- monoclinic Ca5O6Zn (C2/m), Ni_Zn: r²SCAN with HSE06 band edges number of unpaired electrons (q = +2) 0.00, number of unpaired electrons (q = +1) 1, number of unpaired electrons (q = 0) 2, number of unpaired electrons (q = -1) 1, number of unpaired electrons (q = -2) 0.00
- delta′-O3SiSr (P2_1/c), F_O, Wyckoff position 4e at (0.4, 0.63, 0.55): r²SCAN with HSE06 band edges number of unpaired electrons (q = +1) 0.00, number of unpaired electrons (q = 0) 1, number of unpaired electrons (q = -1) 0.00
- monoclinic As14Ba3 (P2_1/c), S_As, Wyckoff position 4e at (0.39, 0.56, 0.82): r²SCAN+rVV10 with HSE06 band edges number of unpaired electrons (q = +1) 0.00, number of unpaired electrons (q = 0) 1, number of unpaired electrons (q = -1) 0.00
- Ag2Ga2Te3Se (C2), Ga on Ag's site: r²SCAN+rVV10 with HSE06 band edges (remark: further charges may be stable) number of unpaired electrons (q = +2) 0.00, number of unpaired electrons (q = +1) 1, number of unpaired electrons (q = 0) 0.00
- orthorhombic CdCl3Rb (Pnma), Rb_i: r²SCAN+rVV10 with HSE06 band edges (remark: further charges may be stable) number of unpaired electrons (q = +1) 0.00, number of unpaired electrons (q = 0) 1
- La4SiO8 (Pnma), Zr on La's site, site 4c at 0.01 0.25 0.01: r²SCAN with HSE06 band edges number of unpaired electrons (q = +1) 0.00, number of unpaired electrons (q = 0) 1, number of unpaired electrons (q = -1) 2, number of unpaired electrons (q = -2) 1, number of unpaired electrons (q = -3) 0.00
- monoclinic HfO2, Ti_Hf: r²SCAN with HSE06 band edges (remark: further charges may be stable) number of unpaired electrons (q = 0) 0.00, number of unpaired electrons (q = -1) 1, number of unpaired electrons (q = -2) 2
- diamond-cubic Ge, Cr_i: r²SCAN with HSE06 band edges (remark: further charges may be stable) number of unpaired electrons (q = +1) 5
- B-Ta2O5 (C2/c), Ru on Ta's site: r²SCAN with HSE06 band edges (remark: further charges may be stable) number of unpaired electrons (q = -3) 0.00
- tetragonal scheelite BiO4V, O_i: r²SCAN with HSE06 band edges number of unpaired electrons (q = +2) 2, number of unpaired electrons (q = 0) 0.00, number of unpaired electrons (q = -2) 0.00
- rhombohedral Al2C3N6 (R-3c), N_Al: r²SCAN with HSE06 band edges number of unpaired electrons (q = +1) 1, number of unpaired electrons (q = 0) 0.00, number of unpaired electrons (q = -1) 1, number of unpaired electrons (q = -2) 0.00
- rhombohedral LuTe2Tl (R-3m), F_Te: r²SCAN+rVV10 with HSE06 band edges number of unpaired electrons (q = +1) 0.00, number of unpaired electrons (q = 0) 1
- triclinic La2O9W2 (P-1), W_i: r²SCAN with HSE06 band edges number of unpaired electrons (q = 0) 0.00
- tetragonal O2Zr (P4_2/nmc), Co_Zr: r²SCAN with HSE06 band edges (remark: further charges may be stable) number of unpaired electrons (q = +3) 2, number of unpaired electrons (q = 0) 5, number of unpaired electrons (q = -1) 4, number of unpaired electrons (q = -2) 3, number of unpaired electrons (q = -3) 2
- zinc-blende GeSi (F-43m), Cu on Si's site: r²SCAN with HSE06 band edges (remark: further charges may be stable) number of unpaired electrons (q = 0) 1, number of unpaired electrons (q = -1) 0.00, number of unpaired electrons (q = -2) 1
- monoclinic Al2La4O9 (P2_1/c), Si_Al, Wyckoff position 4e at (0.15, 0.19, 0.62): r²SCAN with HSE06 band edges (remark: further charges may be stable) number of unpaired electrons (q = +1) 0.00, number of unpaired electrons (q = 0) 1
- tetragonal CdMgSe4Zn2 (I-42m), In_Cd: r²SCAN+rVV10 with HSE06 band edges (remark: further charges may be stable) number of unpaired electrons (q = +1) 0.00, number of unpaired electrons (q = 0) 1
- monoclinic NbS3 (P2_1/c), H_i: r²SCAN+rVV10 with HSE06 band edges number of unpaired electrons (q = 0) 1, number of unpaired electrons (q = -1) 0.00
- trigonal O6SbScTi (P-31c), V_Sb: r²SCAN with HSE06 band edges number of unpaired electrons (q = -5) 0.00
- tetragonal B2O4Pd (I-42d), V_Pd, Wyckoff site 4a, x = 0, y = 0, z = 0: r²SCAN with HSE06 band edges (remark: further charges may be stable) number of unpaired electrons (q = -1) 1, number of unpaired electrons (q = -2) 0.00
- orthorhombic perovskite CoO3Y, vanadium-on-Co substitution: r²SCAN with HSE06 band edges number of unpaired electrons (q = +2) 0.00, number of unpaired electrons (q = +1) 3, number of unpaired electrons (q = 0) 4
- monoclinic O6SbSr2Y (P2_1/c), Sr_Y: r²SCAN with HSE06 band edges number of unpaired electrons (q = +1) 0.00, number of unpaired electrons (q = 0) 1, number of unpaired electrons (q = -1) 0.00
- hexagonal BBaF2GaO3 (P6_3/m), V_Ba: r²SCAN with HSE06 band edges number of unpaired electrons (q = -1) 1, number of unpaired electrons (q = -2) 0.00
- Sb4O4(SO4)(OH)2 (Pca21), N on O's site, site 4a at 0.12 0.49 0.59: r²SCAN with HSE06 band edges (remark: further charges may be stable) number of unpaired electrons (q = +1) 0.00, number of unpaired electrons (q = 0) 1, number of unpaired electrons (q = -1) 0.00
- orthorhombic AuCuIn2S4 (Fmm2), Cr_Cu: r²SCAN with HSE06 band edges number of unpaired electrons (q = +2) 3, number of unpaired electrons (q = +1) 4, number of unpaired electrons (q = 0) 5
- orthorhombic YF3 (Pnma), interstitial Li: r²SCAN with HSE06 band edges (remark: further charges may be stable) number of unpaired electrons (q = +1) 0.00, number of unpaired electrons (q = 0) 1
- rhombohedral Cd2HgO3 (R-3m), N_O, direct coordinates 0 0 0.07, Wyckoff symbol 6c: r²SCAN with HSE06 band edges number of unpaired electrons (q = +1) 2, number of unpaired electrons (q = 0) 1
- cubic BaSnO3 (Pm-3m), Sn vacancy: r²SCAN with HSE06 band edges number of unpaired electrons (q = +3) 1, number of unpaired electrons (q = +2) 0.00, number of unpaired electrons (q = +1) 1, number of unpaired electrons (q = 0) 2, number of unpaired electrons (q = -3) 1
- triclinic Cs3LiO16Ti7 (P1), Ba_Cs, Wyckoff site 1a, x = 0.69, y = 0.32, z = 1.02: r²SCAN with HSE06 band edges (remark: further charges may be stable) number of unpaired electrons (q = +1) 0.00, number of unpaired electrons (q = 0) 1
- LiAsF6 (R-3), S on F's site: r²SCAN with HSE06 band edges (remark: further charges may be stable) number of unpaired electrons (q = +3) 0.00, number of unpaired electrons (q = +2) 1, number of unpaired electrons (q = +1) 0.00, number of unpaired electrons (q = 0) 1, number of unpaired electrons (q = -1) 0.00
- β-B2O3 (Cmc21), O vacancy, site 4a at 0 0.25 0.93: r²SCAN with HSE06 band edges (remark: further charges may be stable) number of unpaired electrons (q = +2) 0.00, number of unpaired electrons (q = 0) 0.00, number of unpaired electrons (q = -1) 1
- BaSr3F8 (Pm-3m), K on Ba's site: r²SCAN with HSE06 band edges (remark: further charges may be stable) number of unpaired electrons (q = 0) 1, number of unpaired electrons (q = -1) 0.00